DFT results

- MgCdTe2 in P-4m2: GGA-PBEsol unit-cell volume 135.2 Å³, number of formula units Z 1, volume per atom 33.79 Å³
- tetragonal SnBiSbS$_4$ in I$\bar{4}$m2, No. 119: PET-OMAD-S+D3(BJ) (machine-learned potential) volume of the unit cell 332.7 Å³, number of formula units Z 2
- HfMoVN3 in Imm2: TM conventional cell volume 122.7 Å³, number of atoms in the cell 12
- α-GeTe: r²SCAN volume of the unit cell (hexagonal axes, Z = 3) 167.9 Å³
- ScPd2ZnAl2 in P-3m1: r²SCAN conventional cell volume (6 atoms) 95.76 Å³, volume per atom 15.96 Å³
- rhombohedral SrMg$_{15}$B$_{144}$N$_{16}$ in R3m, No. 160: r²SCAN unit cell volume (hexagonal axes) 4176 Å³, number of formula units Z 3
- monoclinic LiGeTaO$_5$ in C2/c, No. 15: r²SCAN cell volume (Z = 4) 401.3 Å³, volume per atom 12.54 Å³
- orthorhombic WMoS$_4$ in Pmmn, No. 59: PBE+D3(BJ) unit cell volume (12 atoms) 208.2 Å³, volume per atom 17.35 Å³
- tetragonal K$_2$SrCaBi$_2$ in P$\bar{4}$m2, No. 115: GGA-PBE cell volume 265.2 Å³, number of formula units Z 1
- TaN in P63/mmc: GGA-PBE volume of the unit cell 43.04 Å³, number of atoms in the cell 4
- tetragonal CaMnNi$_4$As$_4$ in I$\bar{4}$m2, No. 119: r2SCAN+rVV10 conventional cell volume (20 atoms) 331.4 Å³
- tetragonal BaSnHf$_2$O$_6$ in P4/mmm, No. 123: GGA-PBEsol volume of the conventional unit cell 140.4 Å³, number of formula units Z 1